Calculated properties

crystal & space group & method & result \\
\hline
Pb₂BiVO₆ & Cmc2₁ & r²SCAN & unit cell volume 658.8 Å³; number of atoms in the cell 40; volume per atom 16.47 Å³ \\
CaCl2-type platinum dioxide & - & SevenNet-0 (machine-learned potential) & cell volume V (Z = 2) 67.82 Å³ \\
triple perovskite Sr₃NiTa₂O₉ & - & r2SCAN+U & cell volume V 191.7 Å³; number of atoms in the cell 15 \\
LaLuAl₂O₆ & Imm2 & SevenNet-0+D3(BJ) (machine-learned potential) & volume of the unit cell 208.7 Å³; number of atoms in the cell 20 \\
SnGe & Pm & PBEsol & cell volume 342.5 Å³; number of formula units Z 6 \\
CoPtSi₄ & R3̄m & MS0 & unit cell volume (hexagonal axes) 254.1 Å³; number of formula units Z 3 \\
Nb₄Cu₃ & P6/mmm & r²SCAN & volume of the conventional unit cell 106.3 Å³; number of atoms in the cell 7; volume per atom 15.19 Å³ \\
NiAu₆Cu₅ & Immm & EAM (force field) & cell volume 344.3 Å³; number of atoms in the cell 24 \\
Sr₂PbSnO₆ & Fm3̄m & PBEsol & cell volume (40 atoms) 566.5 Å³ \\
Zr3Ir2Cu & Cmmm & r²SCAN & unit cell volume 424.3 Å³; number of formula units Z 4 \\
HfAsI & Pmmn & HSE06+D3 & cell volume V 165.7 Å³; number of formula units Z 2 \\
Cs2HgGeS4 & C2 & PBEsol & volume of the unit cell 478.9 Å³; number of atoms in the cell 16 \\
NaInS₂ & R3̄m & PBE & volume of the unit cell (hexagonal axes) 258.1 Å³; number of formula units Z 3 \\
Sr2ScAg3Sn4 & P-4m2 & r²SCAN & unit cell volume (Z = 1) 261.8 Å³ \\
BeO & Fm-3m & LDA & cell volume V 45.75 Å³; number of atoms in the cell 8 \\
MoCuAl₄ & R3̄m & LDA & volume of the unit cell (hexagonal axes) 292.7 Å³; number of formula units Z 3 \\
BaZnGaSi₂ & I4̄m2 & r²SCAN & conventional cell volume (10 atoms) 210.0 Å³ \\
Gd2ZnS4 & Pc & PBE & volume of the unit cell (Z = 2) 311.4 Å³ \\
lead fluoride & Fm3̄m & PBE & cell volume V (12 atoms) 211.7 Å³; volume per atom 17.65 Å³ \\
CdTl₄P₄S & R3m & r²SCAN & unit cell volume (hexagonal axes, Z = 3) 818.1 Å³ \\
cubic CsMgPO₄·6H₂O & - & r²SCAN & volume of the conventional unit cell (Z = 4) 1006 Å³ \\
galena (PbS) & Fm-3m & rVV10 & unit cell volume (8 atoms) 219.3 Å³ \\
SnGeSe₂ & Cm & rSCAN & unit cell volume 206.4 Å³; number of formula units Z 2; volume per atom 25.79 Å³ \\
InGaTe₂ & I222 & LDA & volume of the conventional unit cell 451.7 Å³; number of formula units Z 4 \\
NaPt₂Te₃ & R3̄m & PBEsol & cell volume V (hexagonal axes, Z = 6) 980.2 Å³ \\
SnC & P42/mnm & r²SCAN & conventional cell volume 135.0 Å³; number of formula units Z 4 \\
MgZnSe₂ & P3m1 & LDA & conventional cell volume 94.09 Å³; number of atoms in the cell 4 \\
BaAs₃ & P2₁/c & r²SCAN & cell volume V 467.4 Å³; number of formula units Z 4; volume per atom 29.21 Å³ \\
Hf₂ZrSn & P4/mmm & r²SCAN & unit cell volume 87.16 Å³; number of atoms in the cell 4 \\
Pd₄In & Imma & HSE06 & volume of the unit cell (20 atoms) 320.2 Å³ \\
C₁₀H₁₄MnN₄O₈ & P1̄ & r2SCAN+rVV10 & volume of the conventional unit cell 337.4 Å³; number of formula units Z 1 \\
Ca₂FePtO₆ & R3̄ & r²SCAN & volume of the conventional unit cell (hexagonal axes, Z = 3) 339.3 Å³ \\